Calculated properties

| formula | space group | system | functional | remark | result | measured |
|---|---|---|---|---|---|---|
| YRu2Ga3 | Cmcm | - | r2SCAN | - | unscreened plasma energy of free electrons 3.70 eV; least unscreened plasma energy over polarisations 3.09 eV; lowest plasmon 17.01 eV; plasmonic quality −ε1/ε2 at 633 nm 0.37; sunlight absorbed by an opaque piece 42 %; daylight through a 10 nm film 34 % | - |
| trigonal Pt₂YBa₃O₉ | #164 | - | r2SCAN | - | volume 14.2 Å³/atom | - |
| tetragonal SnMnLi₂O₄ | #76 | - | r²SCAN+U | - | formation energy -2.07 eV/atom | - |
| orthorhombic NbTi₃B₄ | #38 | - | r2SCAN | metallic, and in good metals electrons carry most of the heat | bulk over shear modulus 1.13; longitudinal sound speed 9.65 km/s; transverse sound speed 6.16 km/s; mean sound speed 6.77 km/s; Debye temperature 912 K; minimum lattice thermal conductivity 2.5 W/(m K) | - |
| hexagonal Ni₃HfGe₂(101̄0) slab | #194 | 3.5 Å film | HSE06 | doubtful: it includes the strain energy of another functional's geometry | surface energy 1.77 J/m2 | - |
| Cu3Au-type Pt₃V | - | - | HSE06 | - | theoretical band gap 0.00 eV | - |
| monoclinic Re₂KO₄F₇ | #13 | - | r²SCAN+rVV10 and r²SCAN | - | hole Frohlich coupling 9.56; mean longitudinal polar phonon 39 meV | - |
| tetragonal Al₅CoMn | #123 | - | r2SCAN | - | resistivity times mean free path along worst axis 16.1 ×10⁻¹⁶ Ω m²; spin polarisation of current 32 % | - |
| cubic V₂CuS₄ | #216 | double counting: fixed, kelvin: 600 | PBEsol+DMFT at 600 K with a fixed double counting, paramagnetic | - | paramagnet's gap by DMFT 0.0 eV; paramagnet's largest lasting local moment along one axis by DMFT 0.80 μB; largest instantaneous local moment along one axis by DMFT 1.98 μB | V2CuS4 (spinel, Fd-3m): band gap 0 eV (a metal, no gap) |
| monoclinic YCe₂Tl₃S₆ | #12 | - | r²SCAN+rVV10 | - | magnetisation 0.071 T | - |
| triclinic AgCu₇ | #2 | - | r2SCAN | - | resistivity times mean free path along worst axis 8.20 ×10⁻¹⁶ Ω m² | - |
| tetragonal Cr₅MoSi₂ | #115 | - | r2SCAN | - | colour CIELAB (L*) 82; colour CIELAB (a*) 1; colour CIELAB (b*) 1; colour CIELAB (C*) 1 | - |
| tetragonal ZnLiKGeP₄ | #82 | - | r²SCAN+rVV10 | - | theoretical band gap 1.91 eV | - |
| tetragonal TiAlN₂ | #123 | - | r2SCAN | - | thermal expansion at 300 K (a) 7.4 ppm/K; thermal expansion at 300 K (b) 7.4 ppm/K; thermal expansion at 300 K (c) 9.3 ppm/K | - |
| In2Ga4P5As | P3m1 | Si substituting for Ga (site 2 of 4), 1 in 16 | PET-OMat-S (machine-learned potential) | - | substitution energy 1.00 eV | - |
| tetragonal CdBaPF | #129 | free carriers (electrons) | r²SCAN + SOC | - | highest power factor over relaxation time (300 K) 3.5 ×10¹⁰ W/(m K² s); highest power factor over relaxation time (600 K) 9.3 ×10¹⁰ W/(m K² s); highest power factor over relaxation time (900 K) 15 ×10¹⁰ W/(m K² s) | - |